First-principles data

At the r2SCAN level, V₅NiRu₆ in Immm shows a V 3d orbital occupancy per atom of 3.8, an E_F-referenced center of mass of the occupied V 3d partial DOS of -2.86 eV, a Ni 3d orbital occupancy per atom of 8.8, an E_F-referenced center of mass of the occupied Ni 3d partial DOS of -1.82 eV, a Ru 4d orbital occupancy per atom of 7.3 and an E_F-referenced center of mass of the occupied Ru 4d partial DOS of -3.48 eV.
At the PBEsol level, MnPt₂Co₃ in C2/m (+1.5% uniaxial strain along [010], other dimensions held) shows a net spin moment of 1.44 Bohr magnetons per atom.
According to PBEsol, WPdSi₂ in P4/mmm has a lowest zone-centre optic mode frequency (negative when imaginary) of 59.49 cm^-1.
According to r2SCAN, Ra2CuAmO6 in I4/mmm has an energy above the convex hull of 0.0 meV/atom, an E_coh of 4.91 eV per atom, a mass per unit volume of 9.33 g/cm3 and a formation energy per atom including spin-orbit coupling of -2.365 eV per atom.
According to r²SCAN+rVV10, Cs3La2NpSe6 in C2/m has an energy above the convex hull of 1 meV/atom, an E_coh of 4.66 eV per atom, a mass per unit volume of 5.46 g/cm3 and a formation energy per atom including spin-orbit coupling of -1.980 eV per atom.
At the HSE06 level, WMoIr2Co4 in Amm2 shows a net spin moment of 0.80 Bohr magnetons per atom.
According to r²SCAN with HSE06 band edges, the point defect Ag(Hg) in AgCuHgSiS₄ in I4̄ (in the growth that favours it most) has an E_form at the VBM (q = 0) of 0.85 eV and an E_form at the VBM (q = -1) of 0.95 eV.
At the r²SCAN with HSE06 band edges level, BaTi₂F₁₀ in C2/c (remark: only lower bounds) shows an n-type pinning energy below the conduction band minimum of 0.04 eV.
According to HSE06 + spin-orbit coupling, conduction electrons in BiInSe₃ in R3m has a maximum S²σ/τ at 300 K for abs(S) ≥ 100 μV/K of 1.9 ×10¹⁰ W/(m K² s) and a maximum S²σ/τ at 600 K for abs(S) ≥ 100 μV/K of 7.6 ×10¹⁰ W/(m K² s).
At the r2SCAN level, Rb₂Li₂GeO₄ in P1̄ shows a single-axis rms displacement u_rms (Rb, 298 K) of 0.136 angstrom, a single-axis rms displacement u_rms (Li, 298 K) of 0.113 angstrom, a single-axis rms displacement u_rms (Ge, 298 K) of 0.087 angstrom and a single-axis rms displacement u_rms (O, 298 K) of 0.113 angstrom.
At the r²SCAN+rVV10 level, Cs₂PuCl₄F₂ in C2/m shows an energy above the convex hull of 38 meV/atom, an E_coh of 4.12 eV per atom, a mass per unit volume of 4.44 g/cm3 and a formation energy per atom including spin-orbit coupling of -2.776 eV per atom.
At the r²SCAN+rVV10 level, Ba2ThS6 in P42/nmc shows a high-frequency edge of the phonon DOS of 502 cm^-1, a centroid of the phonon DOS of 173 cm^-1, a T_D derived from the average phonon frequency of 331 K, a largest gap in the phonon spectrum of 127 cm^-1, a phonon zero-point energy E_ZP of 32.1 meV/atom and an isochoric specific heat capacity (298 K) of 0.298 J/g·K.
According to PET-MAD-S 1.6 (machine-learned potential), Zr₂AgAuZn₂ in P6̄m2 (at 5 GPa) (remark: without LO-TO splitting) has a top zone-centre optical mode of 237 cm^-1.
At the the study of adsorption in HSE06+D4 (starting from r²SCAN's structures) level, a (112)-oriented surface of ZnBeTe₂ in P4̄m2 shows a hydrogen adsorption energy E_ads at the HSE06-D4 level of 1.41 eV.
At the r2SCAN level, a self-trapped hole (STH) in Ba₂NdSbO₆ in R3̄ shows an E_trap of 0.48 eV, a height of the level above the top of the valence band of 1.73 eV and a strain energy of the distorted lattice of 1.25 eV.
At the r²SCAN+rVV10 level, La₂SiO₄I₂ in P1̄ shows an effective hole mass parallel to a of 0.87 m0 and a b-axis hole effective mass of 3.1 m0.
At the r2SCAN level, ZnAl₄ in R3̄m shows a shear modulus of elasticity of 36.8 GPa, an elastic modulus of 97.4 GPa, a Poisson's ratio ν of 0.32, a mass per unit volume of 3.67 g/cm3, an inverse volume compressibility of 92.1 GPa and a universal anisotropy index (5G_V/G_R + K_V/K_R − 6) of 0.04.
At the r²SCAN+rVV10 level, Ca₂InS₃ in P3̄m1 shows a middle principal plasma frequency normalised by the highest of 0.85, a planar-surface α_s of 78 %, a visible light transmission (VLT) at 10 nm film thickness of 77 %, a plasmonic FOM (−Re ε/Im ε) at 1550 nm of 0.00 and a reflectance R at λ = 1550 nm of 13 %.
According to r2SCAN, BaGaSn₃ in I4mm has a Sn 5s orbital occupancy per atom of 1.5, an E_F-referenced center of mass of the occupied Sn 5s partial DOS of -7.29 eV, a Sn 5p orbital occupancy per atom of 2.8 and an E_F-referenced center of mass of the occupied Sn 5p partial DOS of -2.97 eV.
According to r²SCAN+rVV10, F-43m NbRuSb(110) on I-42d CuInS2(110) has an interface separation energy of 1.91 J/m2, a smallest cross-interface atomic separation of 2.40 angstrom and an interface dipole potential step ΔV of -0.868 eV.
According to PBEsol+DMFT, PrVOSe₂ in C2/m has a largest lasting magnetic moment of any d shell in the paramagnetic regime of 2.135 μB and a largest instantaneous d-shell magnetic moment of 2.510 μB.
According to r2SCAN, Cr substituting for Pb in alpha-PbO2 in Pbcn (1 in 8) (remark: doubtful) has a relative change in volume per atom of -1.296 %.
According to r²SCAN+rVV10, tetragonal Sn(100) on monoclinic Ta₂O₅(100) (remark: this method failed a lab check: work of separation) has an interface separation energy of 0.461 J/m2.
At the r2SCAN level, TiNiGa in P-62m shows a magnitude of the Ga quadrupole coupling constant of 19.1 MHz and a frequency of the uppermost Ga NQR line of 9.62 MHz.
At the PET-OMat-S (machine-learned potential) level, Ni₂Zn₂Ge in P3̄m1 shows a volume of 13.9 A^3/atom.
According to r2SCAN, La2CdO2S2 in P42/nmc has an effective mass of electrons of 0.51 m0.
At the PBEsol level, KNa2Au3C6 in C2/m shows a direction-averaged hole mass m_h (harmonic mean) of 0.753 m0, a G_Hill of 21.94 GPa, a VRH Young's modulus of 56.66 GPa, a highest Γ-point phonon frequency of the simulation cell of 1992 cm^-1, an energy relative to the composition-weighted average of NaAuC₂ and KAuC₂ in their P4/mmm forms of 15.12 meV/atom and a Poisson's ratio (Voigt–Reuss–Hill average) of 0.291.
At the r²SCAN with HSE06 band edges level, the point defect Al(Mg) in MgZnS₂ in P4̄m2 shows a (+1/0) charge transition level above the VBM of 3.75 eV and a (+1/0) charge transition level below the CBM of 0.06 eV.
At the r2SCAN level, B6C in R-3m shows a formation energy of 0.02 eV per atom.
According to PBE0, the (Nb(Hf) + N(O)) complex in monoclinic HfO₂ has a (+3/0) charge transition level above the VBM of 1.73 eV, a (0/−1) charge transition level above the VBM of 4.71 eV and a (−1/−2) charge transition level above the VBM of 5.28 eV.
At the r²SCAN+rVV10 level, K₂CeSe₃ in C2/m shows an energy above the convex hull of 0.0 meV/atom, an E_coh of 4.12 eV per atom and a mass per unit volume of 4.07 g/cm3.
At the r2SCAN level, Sc₄Au₂In₅ in P2/m shows a g(E_F) of 0.46 per eV per atom.